At the r²SCAN with HSE06 band edges level, a tellurium-on-calcium antisite defect (TeCa) in double perovskite Ca3TeO6 (crystallographic site 2a located at 0, 0, 0) (remark: further charges may be stable) shows a zero-phonon line (ZPL) for electron capture at q = +4 of 3.41 eV, a Franck–Condon shift for electron capture at charge +4 of 1.02 eV, an average vibrational quantum for electron capture by a centre of charge +4 of 60 meV, a S (Huang–Rhys, lower bound) for e⁻ capture at q = +4 of 17.1, a classical electron capture barrier ΔEb (initial charge +4) of 1.39 eV and a free-to-bound emission peak (radiative electron capture, initial q = +4) of 2.39 eV. According to r²SCAN with HSE06 band edges, carbon incorporated on the oxygen sublattice (CO) in orthorhombic Mo3Al2O12 (8d site (0.02, 0.18, 0.42)) (remark: further charges may be stable) has a zero-phonon line (ZPL) for electron capture at q = +2 of 3.31 eV, a Franck–Condon shift for electron capture at charge +2 of 0.96 eV, an average vibrational quantum for electron capture by a centre of charge +2 of 86 meV, a S (Huang–Rhys, lower bound) for e⁻ capture at q = +2 of 11.1, a classical electron capture barrier ΔEb (initial charge +2) of 1.45 eV and a free-to-bound emission peak (radiative electron capture, initial q = +2) of 2.35 eV. At the r²SCAN with HSE06 band edges level, lithium incorporated on the magnesium sublattice (LiMg) in Ga4MgO7 (space group C2/c) (remark: further charges may be stable) shows a zero-phonon line (ZPL) for electron capture at q = 0 of 2.86 eV, a Franck–Condon shift for electron capture at charge 0 of 1.26 eV, an average vibrational quantum for electron capture by a centre of charge 0 of 54 meV, a S (Huang–Rhys, lower bound) for e⁻ capture at q = 0 of 23.3, a classical electron capture barrier ΔEb (initial charge 0) of 0.51 eV and a free-to-bound emission peak (radiative electron capture, initial q = 0) of 1.61 eV. At the r²SCAN with HSE06 band edges level, Nb on Hf's site in HfO2 (space group P42/nmc) shows a zero-phonon transition energy for hole capture by the q = 0 defect of 3.94 eV, a reorganisation energy λ for hole capture by a centre of charge 0 of 1.08 eV, a mean phonon energy ħω for hole capture at q = 0 of 68 meV, a lower limit of the Huang-Rhys parameter for hole capture at q = 0 of 15.9 and an emission peak energy for radiative hole capture in charge state 0 of 2.86 eV. According to r²SCAN+rVV10 with HSE06 band edges, the iron interstitial (Fe_i) in molybdenite (MoS2) (space group P63/mmc) has a zero-phonon transition energy for hole capture by the q = 0 defect of 0.84 eV, a reorganisation energy λ for hole capture by a centre of charge 0 of 0.16 eV, a mean phonon energy ħω for hole capture at q = 0 of 42 meV, a lower limit of the Huang-Rhys parameter for hole capture at q = 0 of 3.8, a classical energy barrier for hole capture by multiphonon emission at charge 0 of 0.72 eV and an emission peak energy for radiative hole capture in charge state 0 of 0.68 eV. According to r²SCAN with HSE06 band edges, silicon incorporated on the arsenic sublattice (SiAs) in As2O5 (space group P41212) (crystallographic site 4a located at 0.72, 0.72, 0) (remark: further charges may be stable) has a zero-phonon line (ZPL) for electron capture at q = 0 of 2.41 eV, a Franck–Condon shift for electron capture at charge 0 of 1.19 eV, an average vibrational quantum for electron capture by a centre of charge 0 of 73 meV, a S (Huang–Rhys, lower bound) for e⁻ capture at q = 0 of 16.3, a classical electron capture barrier ΔEb (initial charge 0) of 0.31 eV and a free-to-bound emission peak (radiative electron capture, initial q = 0) of 1.21 eV. At the r²SCAN+rVV10 with HSE06 band edges level, magnesium incorporated on the praseodymium sublattice (MgPr) in PrNaTe2 (space group Fd-3m) (remark: further charges may be stable) shows a zero-phonon line (ZPL) for electron capture at q = 0 of 1.41 eV, a Franck–Condon shift for electron capture at charge 0 of 0.55 eV, an average vibrational quantum for electron capture by a centre of charge 0 of 14 meV, a S (Huang–Rhys, lower bound) for e⁻ capture at q = 0 of 37.7, a classical electron capture barrier ΔEb (initial charge 0) of 0.34 eV and a free-to-bound emission peak (radiative electron capture, initial q = 0) of 0.86 eV. According to r²SCAN with HSE06 band edges, phosphorus incorporated on the silicon sublattice (PSi) in thortveitite (Sc2Si2O7) (space group C2/m) has a zero-phonon transition energy for hole capture by the q = 0 defect of 5.43 eV, a reorganisation energy λ for hole capture by a centre of charge 0 of 0.98 eV, a mean phonon energy ħω for hole capture at q = 0 of 81 meV, a lower limit of the Huang-Rhys parameter for hole capture at q = 0 of 12.0, a classical energy barrier for hole capture by multiphonon emission at charge 0 of 5.06 eV and an emission peak energy for radiative hole capture in charge state 0 of 4.45 eV. At the r²SCAN with HSE06 band edges level, oxygen incorporated on the arsenic sublattice (OAs) in Be2Ge2AsP3 (space group C2) (remark: further charges may be stable) shows a zero-phonon transition energy for hole capture by the q = -1 defect of 0.88 eV, a reorganisation energy λ for hole capture by a centre of charge -1 of 0.36 eV, a mean phonon energy ħω for hole capture at q = -1 of 34 meV, a lower limit of the Huang-Rhys parameter for hole capture at q = -1 of 10.7, a classical energy barrier for hole capture by multiphonon emission at charge -1 of 0.19 eV and an emission peak energy for radiative hole capture in charge state -1 of 0.52 eV. According to r²SCAN with HSE06 band edges, barium incorporated on the rubidium sublattice (BaRb) in RbMoO6I (space group Pna21) (remark: further charges may be stable) has a zero-phonon transition energy for hole capture by the q = 0 defect of 2.89 eV, a reorganisation energy λ for hole capture by a centre of charge 0 of 0.78 eV, a mean phonon energy ħω for hole capture at q = 0 of 74 meV, a lower limit of the Huang-Rhys parameter for hole capture at q = 0 of 10.6, a classical energy barrier for hole capture by multiphonon emission at charge 0 of 1.44 eV and an emission peak energy for radiative hole capture in charge state 0 of 2.12 eV. At the r²SCAN with HSE06 band edges level, a zinc-on-gold antisite defect (ZnAu) in Au2ZnF8 (space group P21/c) (remark: further charges may be stable) shows a zero-phonon line (ZPL) for electron capture at q = 0 of 1.63 eV, a Franck–Condon shift for electron capture at charge 0 of 0.56 eV, an average vibrational quantum for electron capture by a centre of charge 0 of 60 meV, a S (Huang–Rhys, lower bound) for e⁻ capture at q = 0 of 9.4, a classical electron capture barrier ΔEb (initial charge 0) of 0.50 eV and a free-to-bound emission peak (radiative electron capture, initial q = 0) of 1.06 eV. According to r²SCAN+rVV10 with HSE06 band edges, Si on V's site in AgVO3·H2O (space group Pnma) (remark: further charges may be stable) has a zero-phonon line (ZPL) for electron capture at q = 0 of 1.99 eV, a Franck–Condon shift for electron capture at charge 0 of 0.50 eV, an average vibrational quantum for electron capture by a centre of charge 0 of 113 meV, a classical electron capture barrier ΔEb (initial charge 0) of 1.09 eV, a free-to-bound emission peak (radiative electron capture, initial q = 0) of 1.49 eV and a luminescence band width at 300 K for capture of an electron by the defect with charge 0 of 0.57 eV. According to r²SCAN with HSE06 band edges, potassium incorporated on the barium sublattice (KBa) in orthorhombic Ba2SiO4 (space group Pnma) (Wyckoff site 4c, atomic coordinates 0.34, 0.25, 0.92) (remark: further charges may be stable) has a zero-phonon line (ZPL) for electron capture at q = 0 of 5.30 eV, a Franck–Condon shift for electron capture at charge 0 of 1.24 eV, an average vibrational quantum for electron capture by a centre of charge 0 of 60 meV, a S (Huang–Rhys, lower bound) for e⁻ capture at q = 0 of 20.8, a classical electron capture barrier ΔEb (initial charge 0) of 3.32 eV and a free-to-bound emission peak (radiative electron capture, initial q = 0) of 4.06 eV. According to r²SCAN+rVV10 with HSE06 band edges, a nitrogen vacancy (VN) in h-BN (space group P63/mmc) (remark: The perfect crystal gains by a distortion that a defect or a carrier set off in another calculation, so it is probably unstable at 0 K, and these numbers are for the undistorted form) has a zero-phonon transition energy for hole capture by the q = 0 defect of 3.17 eV, a reorganisation energy λ for hole capture by a centre of charge 0 of 0.52 eV, a mean phonon energy ħω for hole capture at q = 0 of 113 meV, a lower limit of the Huang-Rhys parameter for hole capture at q = 0 of 4.6, a classical energy barrier for hole capture by multiphonon emission at charge 0 of 3.41 eV and an emission peak energy for radiative hole capture in charge state 0 of 2.66 eV. At the r²SCAN with HSE06 band edges level, a native palladium interstitial (Pd_i) in PdSO4 (space group C2/c) shows a zero-phonon transition energy for hole capture by the q = 0 defect of 1.84 eV, a reorganisation energy λ for hole capture by a centre of charge 0 of 0.89 eV, a mean phonon energy ħω for hole capture at q = 0 of 45 meV, a classical energy barrier for hole capture by multiphonon emission at charge 0 of 0.25 eV, an emission peak energy for radiative hole capture in charge state 0 of 0.95 eV and a photoluminescence linewidth at 300 K for recombination of a valence-band hole with the defect in charge state 0 of 0.56 eV. According to r²SCAN with HSE06 band edges, lithium incorporated on the cadmium sublattice (LiCd) in BeCdS2 (space group I-42d) has a zero-phonon line (ZPL) for electron capture at q = 0 of 3.05 eV, a Franck–Condon shift for electron capture at charge 0 of 0.62 eV, an average vibrational quantum for electron capture by a centre of charge 0 of 40 meV, a S (Huang–Rhys, lower bound) for e⁻ capture at q = 0 of 15.4, a classical electron capture barrier ΔEb (initial charge 0) of 2.37 eV and a free-to-bound emission peak (radiative electron capture, initial q = 0) of 2.43 eV.